monoclinic Hf₄Si₃Ge in P2/m, #10 / PET-MAD-S 1.6 (machine-learned potential) / conventional cell volume 142.6 Å³ / number of formula units Z 1